Calculated properties

Ba2AcNbO6 (R-3) by r2SCAN -> electron effective mass m* 0.95 mₑ
C4H3Cl2NS (P21/c), at 6 gigapascals by HSE06+D3(BJ) -> electron effective mass m* 1.12 mₑ
Ca(N2H4)2(BH4)2 (C2/m) by r²SCAN+rVV10 -> electron effective mass m* 0.88 mₑ
CaFeGe2O6 (P21/c) by r²SCAN+U -> electron effective mass m* 0.41 mₑ